Simulation summary

* ScMoO2 (P-1): r²SCAN formation energy -2.71 eV atom⁻¹
* Ca$_2$AsP (P3m1): r²SCAN+rVV10 formation energy -1.25 eV atom⁻¹
* Nb$_4$RuCo$_4$Ni (P4/mmm): GGA-PBEsol (remark: doubtful) formation energy -0.07 eV atom⁻¹
* Au$_2$MoO$_4$ (P4$_2$/mcm): r²SCAN formation energy -1.08 eV atom⁻¹
* K5SnAs3 (P21/c): r²SCAN+rVV10 formation energy -0.59 eV atom⁻¹
* Sn$_4$Ge$_3$PbSi$_2$ (R3m): PET-OMAD-S (machine-learned potential) formation energy 0.17 eV atom⁻¹
* Eu2F5 (C2/c): r²SCAN formation energy -4.19 eV atom⁻¹
* Co$_4$AlSi$_3$ (Im$\bar{3}$m): GGA-PBEsol formation energy -0.59 eV atom⁻¹
* MgZn4Ga4 (I4/mmm): r²SCAN formation energy 0.04 eV atom⁻¹
* Ag$_5$Pb$_2$O$_6$ (P$\bar{3}$1m): r²SCAN formation energy -0.57 eV atom⁻¹
* BaNi$_2$Zn (Pmma): r²SCAN formation energy -0.12 eV atom⁻¹
* TaCoGe$_2$ (P4/nmm): DFT-LDA formation energy -0.34 eV atom⁻¹
* MnInCl$_2$F (P4/mmm): r²SCAN+U formation energy -1.74 eV atom⁻¹
* zircon-type ZrSiO$_4$: B3LYP formation energy -3.41 eV atom⁻¹ [experiment: formation enthalpy = -2033.4 kJ/mol (zircon)]
* Y$_3$Cu$_4$Si$_2$ (P$\bar{6}$2m): r²SCAN formation energy -0.49 eV atom⁻¹
* Pd$_5$B$_2$ (C2/c): r²SCAN formation energy -0.26 eV atom⁻¹ [experiment: formation enthalpy = -179.3 kJ/mol (Mn5C2 type)]
* Ba2PdPt3Ge4 (P-4m2): r²SCAN formation energy -0.79 eV atom⁻¹
* Pt2CoAl4 (P4/mmm): r²SCAN+rVV10 formation energy -0.88 eV atom⁻¹
* CuMnNp2O8 (P-1): r²SCAN+U formation energy -2.42 eV atom⁻¹
* Sr$_2$MgRh$_4$Ga$_3$ (P$\bar{4}$m2): r²SCAN formation energy -0.66 eV atom⁻¹
* VCrMn$_3$ (Cmcm): r²SCAN formation energy -0.10 eV atom⁻¹
* Sn2Bi2STe4 (R3m): DFT-LDA formation energy -0.22 eV atom⁻¹
* Sr7Al4Si9 (Fmm2): r²SCAN formation energy -0.44 eV atom⁻¹
* Nb$_2$Sn$_3$Ge (Fdd2): r²SCAN+rVV10 (remark: doubtful: it includes the strain energy of another functional's geometry) formation energy -0.13 eV atom⁻¹
* La$_4$SbAs$_2$Te (P2/m): TM formation energy -1.59 eV atom⁻¹
* TiMo$_2$Ru (Immm): r²SCAN+rVV10 formation energy -0.24 eV atom⁻¹
* AgCuZn$_4$ (C2/m): HSE (remark: doubtful: it includes the strain energy of another functional's geometry) formation energy -0.04 eV atom⁻¹
* tetragonal BiOI: GGA-PBEsol formation energy -1.01 eV atom⁻¹
* Sr$_3$GeO$_5$ (P4/ncc): r²SCAN formation energy -2.79 eV atom⁻¹
* Mg$_2$SnSe$_4$ (I$\bar{4}$2m): PET-MAD-S 1.6+D3(BJ) (machine-learned potential) formation energy -0.99 eV atom⁻¹
* Ti$_4$PdAg$_3$ (P4/mmm): MACE-MPA-0 (machine-learned potential) formation energy -0.06 eV atom⁻¹
* MoFeGe (F-43m): r²SCAN formation energy -0.05 eV atom⁻¹